KLiO7P2Zn (Pmc21, no. 26) by r²SCAN with spin–orbit coupling -> valence spin splitting 2 meV, conduction spin splitting 0.00 meV
FrSb2 (C2/m, no. 12) by r²SCAN with spin–orbit coupling -> valence spin splitting 0.00 meV, valence spin splitting coefficient α 0.00 eV Å, conduction spin splitting 0.00 meV, conduction spin splitting coefficient α 0.00 eV Å
O6RaTeTi (P-31c, no. 163) by r²SCAN with spin–orbit coupling -> valence spin splitting 0.00 meV, valence spin splitting coefficient α 0.00 eV Å, conduction spin splitting 0.00 meV, conduction spin splitting coefficient α 0.00 eV Å
N3Na2U (C2/m, no. 12) by r²SCAN with spin–orbit coupling -> valence spin splitting 0.00 meV, valence spin splitting coefficient α 0.00 eV Å, conduction spin splitting 0.00 meV, conduction spin splitting coefficient α 0.00 eV Å
Bi10Ca2O17 (Cm, no. 8) by r²SCAN with spin–orbit coupling -> valence spin splitting 4 meV, conduction spin splitting 20 meV, conduction spin splitting coefficient α 0.29 eV Å
As4K7Nb (Pmn21, no. 31) by r²SCAN with spin–orbit coupling -> valence spin splitting 12 meV, valence spin splitting coefficient α 0.11 eV Å, conduction spin splitting 0.00 meV
AuCeRbTe3 (Cmcm, no. 63) by r²SCAN with spin–orbit coupling -> valence spin splitting 0.00 meV, valence spin splitting coefficient α 0.00 eV Å, conduction spin splitting 0.00 meV, conduction spin splitting coefficient α 0.00 eV Å
C13H17N7O (P-1, no. 2) by r²SCAN with spin–orbit coupling -> valence spin splitting 0.00 meV, valence spin splitting coefficient α 0.00 eV Å, conduction spin splitting 0.00 meV, conduction spin splitting coefficient α 0.00 eV Å
Al2S4Sn (Cccm, no. 66) by r²SCAN with spin–orbit coupling -> valence spin splitting 0.00 meV, valence spin splitting coefficient α 0.00 eV Å, conduction spin splitting 0.00 meV, conduction spin splitting coefficient α 0.00 eV Å
CaZn2Br6·6H2O (C2/m, no. 12) by r²SCAN with spin–orbit coupling -> valence spin splitting 0.00 meV, valence spin splitting coefficient α 0.00 eV Å, conduction spin splitting 0.00 meV, conduction spin splitting coefficient α 0.00 eV Å
Sr2PoBr2 (P-3m1) by r²SCAN with spin–orbit coupling -> valence spin splitting 0.00 meV, valence spin splitting coefficient α 0.00 eV Å, conduction spin splitting 0.00 meV, conduction spin splitting coefficient α 0.00 eV Å
C5H8N4O3 (P21, no. 4) by r²SCAN with spin–orbit coupling -> valence spin splitting 0.00 meV, conduction spin splitting 0.00 meV